crystal  functional  remark  result
film of CuAu-I-type MnPt(001) on tetragonal BaCu<sub>2</sub>O<sub>2</sub>(001)  r2SCAN+rVV10  this method failed a lab check: work of separation  interfacial work of separation 1.52 J/m^2
film of monoclinic La<sub>2</sub>SiO<sub>5</sub>(010) on tetragonal YPO<sub>4</sub>(100)  r2SCAN+rVV10  -  interfacial work of separation 0.843 J/m^2; shortest film–substrate distance 2.20 Å; potential step due to the interface dipole -0.698 eV
film of tetragonal CuAl<sub>2</sub>(211) on SnSe(010) (Cmcm)  r2SCAN+rVV10  this method failed a lab check: work of separation  interfacial work of separation 0.81 J/m^2
film of tetragonal InGaAs<sub>2</sub>(112) [zincblende (110)] on cubic Ge(110), coincidence cell 3  r2SCAN+rVV10  -  interfacial work of separation 1.97 J/m^2; shortest cross-interface distance d<sub>min</sub> 2.44 Å; interface dipole barrier -0.24 eV
film of CsCl-type TiTc(100) on defect chalcopyrite ZnIn<sub>2</sub>Te<sub>4</sub>(100)  r2SCAN+rVV10  this method failed a lab check: work of separation  interfacial work of separation 2.46 J/m^2
Fm-3m Co2FeAl(100) on Pm-3m SrTiO3(100), fit 2  r2SCAN+rVV10  this method failed a lab check: work of separation  interfacial work of separation 2.87 J/m^2
film of tetragonal CdGeAs<sub>2</sub>(110) on tetragonal AlInAs<sub>2</sub>(100) [zincblende (110)]  r2SCAN+rVV10  -  interfacial work of separation 1.54 J/m^2; shortest cross-interface distance d<sub>min</sub> 2.43 Å; interface dipole barrier -0.09 eV
film of cubic Ge(100) on L-Mg<sub>2</sub>NF(001)  r2SCAN+rVV10  -  interfacial work of separation 1.49 J/m^2; shortest film–substrate distance 2.19 Å; potential step due to the interface dipole 2.45 eV
film of cubic Cu<sub>3</sub>Au(100) on tetragonal Ba<sub>2</sub>Nb<sub>5</sub>O<sub>9</sub>(001)  r2SCAN+rVV10  -  interfacial work of separation 1.45 J/m^2; shortest film–substrate distance 2.27 Å; V<sub>CPD</sub> 1.47 eV
film of pyrochlore Bi<sub>2</sub>Ir<sub>2</sub>O<sub>7</sub>(110) on cubic RbAu(110)  r2SCAN+rVV10  this method failed a lab check: work of separation  interfacial work of separation 1.21 J/m^2
film of hexagonal Ru(10-10) on hexagonal NbN(10-10)  r2SCAN+rVV10  -  interfacial work of separation 3.29 J/m^2; shortest film–substrate distance 2.07 Å; V<sub>CPD</sub> -0.725 eV
film of cubic BaNbO<sub>3</sub>(111) on cubic PrH<sub>2</sub>(111)  r2SCAN+rVV10  -  interfacial work of separation 1.39 J/m^2; shortest film–substrate distance 1.88 Å; V<sub>CPD</sub> 1.17 eV